Computed values

We ran SevenNet-0 (machine-learned potential) on tetragonal SrZnCl4 [I41/a] and found that its unit cell volume is 636.3 Å³ and its number of atoms in the cell is 24. We ran vdW-DF-cx on tetragonal Sr2SeF2 [I4/mmm] and found that its unit cell volume is 201.5 Å³ and its number of atoms in the cell is 10. When rhombohedral Sc2LaAlO6 [R3] is calculated with PBE, the unit cell volume (hexagonal axes) is 367.8 Å³ and the number of atoms in the cell is 30. We ran PBEsol on orthorhombic IrPtGe2 [Pmn21] and found that its cell volume V (8 atoms) is 125.7 Å³. We ran PBEsol on orthorhombic K2Co3Ga13 [Pmma] and found that its unit cell volume is 644.0 Å³ and its number of formula units Z is 2. We ran PBEsol on Zr2AgSi [P4/mmm] and found that its cell volume (4 atoms) is 71.84 Å³ and its volume per atom is 17.96 Å³. We ran r²SCAN+U on cubic Cu3TaO4 [I23] and found that its volume of the conventional unit cell (Z = 8) is 855.0 Å³. We ran HSE06 on Mg4Se3S [P-43m] and found that its cell volume V is 202.4 Å³ and its number of atoms in the cell is 8. We ran HSE06 on Mg2Zn2S3Te [P3m1] and found that its volume of the unit cell is 188.8 Å³ and its number of atoms in the cell is 8. When tetragonal ZrAgGa [I4mm] is calculated with HISS, the unit cell volume is 109.2 Å³, the number of atoms in the cell is 6 and the volume per atom is 18.20 Å³. We ran HSE06 on monoclinic NbWGe2Si2 [C2/m] and found that its conventional cell volume is 176.3 Å³ and its number of atoms in the cell is 12. When orthorhombic InGa3As4 [Amm2] is calculated with GFN1-xTB (tight binding), the unit cell volume is 389.4 Å³ and the number of atoms in the cell is 16. We ran PBE on Ta3Hf2MnSb2 [Pm] and found that its cell volume (Z = 1) is 150.8 Å³. We ran r²SCAN+SOC on monoclinic CuHg2TlTe4 [Cm] and found that its volume of the conventional unit cell (16 atoms) is 530.4 Å³ and its volume per atom is 33.15 Å³. When rhombohedral SrAg2Sn2Te4 [R-3m] is calculated with r²SCAN+rVV10, the unit-cell volume (hexagonal axes, 27 atoms) is 825.7 Å³. We ran r²SCAN+D3(BJ) on hexagonal NbS2 [P-6m2] and found that its unit cell volume is 230.5 Å³, its number of atoms in the cell is 12 and its volume per atom is 19.21 Å³. When orthorhombic GaB3N3P [Pmm2] is calculated with PBE+D3(BJ), the unit cell volume (Z = 1) is 94.48 Å³. When tetragonal MgZnSe2 [P-4m2] is calculated with PBEsol, the unit cell volume is 96.69 Å³, the number of formula units Z is 1 and the volume per atom is 24.17 Å³. When φ-AgIn2 is calculated with r2SCAN, the cell volume (12 atoms) is 269.0 Å³. We ran PET-OMat-S (machine-learned potential) on tetragonal BaTiN2 [P4/nmm] and found that its unit cell volume (8 atoms) is 130.8 Å³. We ran r2SCAN on Th2NAsO [P2/m] and found that its conventional cell volume (10 atoms) is 199.5 Å³. We ran PBEsol on tetragonal ZrRuN [P4/nmm] and found that its unit-cell volume is 81.88 Å³ and its number of atoms in the cell is 6. We ran PBE on monoclinic Hf3Si3N8 [Pm] and found that its unit-cell volume (14 atoms) is 187.2 Å³. We ran r²SCAN+U on triclinic ZnFe7O8 [P-1] and found that its cell volume V (Z = 1) is 163.5 Å³. We ran PBE on cubic NiCu [Pm-3m] and found that its volume of the unit cell (2 atoms) is 22.84 Å³. We ran r2SCAN on orthorhombic Sr2AgInP2H2 [Pmna] and found that its unit-cell volume (32 atoms) is 628.2 Å³. We ran r²SCAN+rVV10 on tetragonal YSnBi2 [P4/mmm] and found that its volume of the conventional unit cell (4 atoms) is 115.2 Å³. We ran r2SCAN on Sr2CuGa2P3 [P-6m2] and found that its unit cell volume is 174.9 Å³, its number of formula units Z is 1 and its volume per atom is 21.86 Å³. When hexagonal HgCd2S3 [P63mc] is calculated with PBE, the conventional cell volume (Z = 2) is 316.8 Å³ and the volume per atom is 26.40 Å³. We ran r2SCAN on trigonal Ti5Co6Cu [P-3m1] and found that its cell volume V is 153.5 Å³, its number of formula units Z is 1 and its volume per atom is 12.79 Å³. We ran rev-vdW-DF2 on cubic TiSBr [F-43m] and found that its volume of the unit cell (Z = 16) is 1037 Å³. We ran r2SCAN on Ta4Pt [I4/m] and found that its unit-cell volume is 173.7 Å³ and its number of atoms in the cell is 10.